{"compound": "Sr2TiRuO6", "space_group": "Fm-3m", "method": "HSE06", "unit cell volume (40 atoms) [Å³]": 474.6}
{"compound": "LaTeO3F", "space_group": "P-1", "method": "r2SCAN", "unit cell volume (Z = 2) [Å³]": 234.2, "volume per atom [Å³]": 19.52}
{"compound": "Hf2RuPd", "space_group": "Fm-3m", "method": "r2SCAN", "unit cell volume [Å³]": 279.8, "number of atoms in the cell": 16}
{"compound": "ordered Ba3Sb0.5P1.5", "space_group": "I-42d", "method": "r²SCAN+rVV10", "unit cell volume [Å³]": 2963, "number of atoms in the cell": 80}
{"compound": "CaHfN2", "space_group": "I4_1/amd", "method": "r2SCAN", "unit cell volume [Å³]": 206.1, "number of atoms in the cell": 16}
{"compound": "SrAgAl", "space_group": "Cmcm", "method": "r2SCAN", "unit cell volume [Å³]": 295.3, "number of atoms in the cell": 12}
{"compound": "Zr4AsTe5", "space_group": "C2/m", "method": "r2SCAN", "unit cell volume (20 atoms) [Å³]": 555.2}
{"compound": "WRuNi2", "space_group": "I-4m2", "method": "r²SCAN+rVV10", "unit cell volume (8 atoms) [Å³]": 99.62}
{"compound": "chalcopyrite AgFeSe2", "space_group": "I-42d", "method": "r²SCAN+rVV10", "unit cell volume [Å³]": 377.6, "number of atoms in the cell": 16}
{"compound": "SnGe3O8", "space_group": "Immm", "method": "rigid-ion Morse (force field)", "unit cell volume (24 atoms) [Å³]": 240.8, "volume per atom [Å³]": 10.03}
{"compound": "ordered Cd0.5Zn0.5", "space_group": "P-6m2", "method": "LDA", "unit cell volume [Å³]": 33.48, "number of atoms in the cell": 2, "volume per atom [Å³]": 16.74}
{"compound": "MnHf8Te6", "space_group": "Pmmn", "method": "r2SCAN", "unit cell volume [Å³]": 756.9, "number of atoms in the cell": 30}
{"compound": "InCuAl2O4", "space_group": "P-6m2", "method": "MACE-MPA-0 (machine-learned potential)", "unit cell volume [Å³]": 91.48, "number of formula units Z": 1}
{"compound": "Cs2TaBr2Cl2I2", "space_group": "Fmmm", "method": "HSE12s", "unit cell volume [Å³]": 1401, "number of atoms in the cell": 36}
{"compound": "ordered Ga2Si0.5Ge0.5Se", "space_group": "I-4", "method": "PBEsol", "unit cell volume [Å³]": 377.4, "number of atoms in the cell": 16}
{"compound": "Sn2GeSi9", "space_group": "P3m1", "method": "r2SCAN", "unit cell volume [Å³]": 270.0, "number of atoms in the cell": 12, "volume per atom [Å³]": 22.50}
{"compound": "SnGeSe2", "space_group": "P4/mmm", "method": "PET-OMAD-S (machine-learned potential)", "unit cell volume [Å³]": 95.73, "number of formula units Z": 1, "volume per atom [Å³]": 23.93}
{"compound": "NbRu5CuAl5", "space_group": "I-4m2", "method": "PBEsol", "unit cell volume (Z = 2) [Å³]": 324.8, "volume per atom [Å³]": 13.53}
{"compound": "RbHS", "space_group": "P21/m", "method": "SevenNet-0 (machine-learned potential)", "unit cell volume [Å³]": 164.6, "number of formula units Z": 2}
{"compound": "Mg4CuBi2Sb3", "space_group": "Pm", "method": "PBE", "unit cell volume [Å³]": 299.7, "number of atoms in the cell": 10}
{"compound": "Ga3AlN4", "space_group": "Amm2", "method": "HSE06", "unit cell volume [Å³]": 185.9, "number of formula units Z": 2}
{"compound": "TiPdCuAu", "space_group": "I-4m2", "method": "PBEsol", "unit cell volume (8 atoms) [Å³]": 115.9}
{"compound": "YCuSn", "space_group": "P4/nmm", "method": "HISS+SOC", "unit cell volume (Z = 2) [Å³]": 132.2}
{"compound": "In2Ge", "space_group": "Fm-3m", "method": "PBEsol", "unit cell volume (12 atoms) [Å³]": 310.9, "volume per atom [Å³]": 25.91}
{"compound": "Chevrel-phase CeMo6Se8", "method": "r2SCAN", "unit cell volume (hexagonal axes) [Å³]": 949.9, "number of formula units Z": 3}
{"compound": "PtCu2", "space_group": "C2/m", "method": "PBE", "unit cell volume [Å³]": 160.1, "number of atoms in the cell": 12, "volume per atom [Å³]": 13.34}
{"compound": "Ac2SnCl2", "space_group": "P-3m1", "method": "r²SCAN+rVV10", "unit cell volume [Å³]": 168.2, "number of atoms in the cell": 5}
{"compound": "Au2HPS4", "space_group": "P1", "method": "PET-OMat-S+D3(BJ) (machine-learned potential)", "unit cell volume [Å³]": 160.2, "number of atoms in the cell": 8}
{"compound": "Mn23C6", "space_group": "Fm-3m", "method": "CHGNet 0.3.0 (machine-learned potential)", "unit cell volume [Å³]": 1133, "number of formula units Z": 4}
{"compound": "MoRh6In", "space_group": "P4/mmm", "method": "r2SCAN", "unit cell volume [Å³]": 116.5, "number of formula units Z": 1}
{"compound": "Sr3PbCu2O4F4", "space_group": "Amm2", "method": "PBEsol", "unit cell volume (28 atoms) [Å³]": 401.4}
{"compound": "Fe11O16", "space_group": "P2/m", "method": "r²SCAN+U", "unit cell volume [Å³]": 294.0, "number of atoms in the cell": 27}